First-principles data

Compound; Symmetry; System; Theory; Remark; Result
tetragonal K5BrI4; I4/mmm, no. 139; -; PBEsol+D3(BJ); -; direction-averaged hole mass mh (harmonic mean) 1.010 m_0
orthorhombic Mg2CdS2Se; Cmc21, no. 36; -; DFT-PBEsol; -; "direction-averaged hole mass mh (harmonic mean) 0.654 m_0; median energy of optical transitions 6.004 eV"
monoclinic ZrMnO4; P21/c, no. 14; at the lattice parameters of TiMnO4; DFT-PBEsol; -; "direction-averaged hole mass mh (harmonic mean) 2.500 m_0; largest atomic spin magnetic moment 2.474 μB"
monoclinic Sr3CaCl4Br4; Cm, no. 8; -; DFT (r2SCAN); doubtful; direction-averaged hole mass mh (harmonic mean) 1.891 m_0
monoclinic magnesium antimonate; C2/m, no. 12; -; DFT (LDA); doubtful; direction-averaged hole mass mh (harmonic mean) 0.997 m_0
monoclinic Ba2SrPbTe2S2; P2/m, no. 10; -; DFT-PBEsol; doubtful; direction-averaged hole mass mh (harmonic mean) 0.478 m_0
rhombohedral Pb3SnTe4; R-3m, no. 166; -; optB86b-vdW; doubtful; direction-averaged hole mass mh (harmonic mean) 0.103 m_0
Al5P4Sb; I-4; -; DFT-PBEsol; -; "direction-averaged hole mass mh (harmonic mean) 0.328 m_0; modulus of rigidity (Hill average) 41.58 GPa; polycrystalline Young's modulus (Hill) 106.0 GPa; second-order elastic constant C11 125.3 GPa; second-order elastic constant C12 50.48 GPa"
O3-NaScO2; -; -; DFT (r2SCAN); -; direction-averaged hole mass mh (harmonic mean) 1.018 m_0
monoclinic Sr2PdTeO6; C2/m, no. 12; -; DFT-PBEsol; -; "direction-averaged hole mass mh (harmonic mean) 3.068 m_0; modulus of rigidity (Hill average) 42.22 GPa; polycrystalline Young's modulus (Hill) 113.2 GPa; polycrystalline Poisson's ratio ν (Hill average) 0.340; vL (polycrystal) 5.333 km s⁻¹"
orthorhombic K3RbCl4F4; Amm2, no. 38; -; DFT-PBEsol; -; "direction-averaged hole mass mh (harmonic mean) 3.266 m_0; modulus of rigidity (Hill average) 8.52 GPa; polycrystalline Young's modulus (Hill) 22.75 GPa; maximum phonon frequency at Γ (simulation cell) 434.2 cm-1; ΔH_mix relative to RbClF (I4/mmm) and KClF (I4/mmm) 4.003 meV/atom; polycrystalline Poisson's ratio ν (Hill average) 0.335"
rhombohedral Rb2TaNbO6; R3m, no. 160; -; TASK; doubtful; direction-averaged hole mass mh (harmonic mean) 1.539 m_0